DFT results

## FeAu3O6 [C2/m]
r2SCAN+U results
second-order elastic constant C<sub>11</sub>: 201 GPa
second-order elastic constant C<sub>12</sub>: 114 GPa
second-order elastic constant C<sub>13</sub>: 142 GPa
second-order elastic constant C<sub>22</sub>: 280 GPa
second-order elastic constant C<sub>23</sub>: 92.0 GPa
second-order elastic constant C<sub>33</sub>: 153 GPa

## monoclinic NaS<sub>2</sub>Sb, N-for-S substitution (N<sub>S</sub>), optimal growth conditions for forming the defect
r2SCAN with HSE06 band edges results
defect formation energy at the valence band maximum (q = 0): 3.08 eV
defect formation energy at the valence band maximum (q = -1): 3.10 eV

## cubic Bi<sub>4</sub>Si<sub>3</sub>O<sub>12</sub>(100)/cubic PbTe(100) interface
r2SCAN+rVV10 results
work of separation: 0.355 J/m2
shortest distance across the interface: 2.18 Å
interface dipole (ID): -0.247 eV

## Mn3Pd12Sb [P4/mmm], neutral Pd vacancy (site 1 of 5), 32-atom cell
DFT-PBEsol results
mean outward displacement of first-shell atoms from the defect site: -0.045 Å
greatest distance moved by any host atom: 0.072 Å

## CoFe<sub>5</sub> [Cmmm]
r2SCAN+DMFT at 600 K with a fixed double counting results
DMFT magnetic-ion character of the band-edge states (lesser of the two edge values, 0 if there is no gap or a broad band defines it): 0.00 %
site-averaged persistent magnetic moment μ_Fe in DMFT: 1.86 μB

## Cu<sub>2</sub>S<sub>4</sub>V [P-42m]
rVV10 results
bulk modulus B: 29 GPa

## (001)-oriented Li<sub>2</sub>O surface [Pnma]
DFT (r2SCAN) results
surface energy: 0.71 J/m2

## CrNb<sub>4</sub>Si<sub>3</sub> [I4/mcm]
DFT (r2SCAN) results
mean formation energy of a set of vacancies: 2.31 eV